Calculated properties

At the r2SCAN+rVV10 with HSE06 band edges level, a F-on-S substitution (F_S) in stibnite S3Sb2 in Pnma, orthorhombic (Wyckoff 4c, x = 0.38, y = 0.25, z = 0.56) (remark: further charges may be stable) shows an emission FWHM at 300 K for hole capture in charge state -1 of 0.47 eV.
According to r2SCAN with HSE06 band edges, Se vacancy in BaCu2Se2 in Pnma (site 4c at 0.34 0.25 0.46) has an emission linewidth at 300 K for electron capture by the +2 charge state of 0.30 eV.
According to r2SCAN with HSE06 band edges, N on O's site in LuNbO4 in P2/c (site 4g at 0.26 0.44 0.98) (remark: further charges may be stable) has an emission linewidth at 300 K for electron capture by the 0 charge state of 0.68 eV.
At the r2SCAN with HSE06 band edges level, a F-on-O substitution (F_O) in maricite-type AgMgO4V (Wyckoff 4c, x = 0.38, y = 0.25, z = 0.71) (remark: further charges may be stable) shows an emission FWHM at 300 K for hole capture in charge state 0 of 0.59 eV.
According to r2SCAN with HSE06 band edges, a vacant S site (Va_S) in Ag2MgS4Si in I-4, tetragonal has an emission linewidth at 300 K for electron capture by the +2 charge state of 0.48 eV.
According to r2SCAN with HSE06 band edges, a vacant vanadium site (Va_V) in O6V2Zn in Pbcn, orthorhombic has an emission FWHM at 300 K for hole capture in charge state -1 of 0.62 eV.
At the r2SCAN with HSE06 band edges level, a N-on-O substitution (N_O) in Bi2Mg4O9 in P-3c1, trigonal (6f position, fractional coordinates 0.3, 0, 0.25) shows an emission FWHM at 300 K for hole capture in charge state -1 of 0.57 eV.
At the r2SCAN with HSE06 band edges level, O vacancy in scheelite SrWO4 in I41/a (remark: further charges may be stable) shows an emission FWHM at 300 K for hole capture in charge state 0 of 0.58 eV.
According to r2SCAN with HSE06 band edges, a vacant Ga site (Va_Ga) in AgGaMg2S4 in I-42m, tetragonal (remark: further charges may be stable) has an emission linewidth at 300 K for electron capture by the 0 charge state of 0.29 eV.
At the r2SCAN with HSE06 band edges level, antisite Li on the Cd sublattice (Li_Cd) in wurtz-stannite CdLi2S4Si shows an emission linewidth at 300 K for electron capture by the 0 charge state of 0.50 eV.
At the r2SCAN with HSE06 band edges level, a Tl-on-Pb substitution (Tl_Pb) in pre-perovskite O3PbTi shows an emission linewidth at 300 K for electron capture by the 0 charge state of 0.64 eV.
At the r2SCAN with HSE06 band edges level, a Cl-on-O substitution (Cl_O) in Hf3O8Si in I-42m, tetragonal (atomic position 8i: 0.2, 0.2, 0.42) (remark: further charges may be stable) shows an emission FWHM at 300 K for hole capture in charge state 0 of 0.61 eV.
At the r2SCAN with HSE06 band edges level, a native N interstitial (N_i) in CCaN2 in R-3m, rhombohedral shows an emission linewidth at 300 K for electron capture by the 0 charge state of 0.88 eV.
According to r2SCAN with HSE06 band edges, Mg vacancy in MgTi2O2(PO4)2 in P21/c has an emission linewidth at 300 K for electron capture by the -1 charge state of 0.82 eV.
According to r2SCAN with HSE06 band edges, a N-on-O substitution (N_O) in LaO4V in P21/c, monoclinic (site multiplicity 4, Wyckoff letter e, coordinates 0.34 0.61 0.02) (remark: further charges may be stable) has an emission linewidth at 300 K for electron capture by the 0 charge state of 0.70 eV.
According to r2SCAN with HSE06 band edges, Mg vacancy in SrMg3SiN4 in I41/a (site 16f at 0.02 0.41 0.56) has an emission linewidth at 300 K for electron capture by the -1 charge state of 0.55 eV.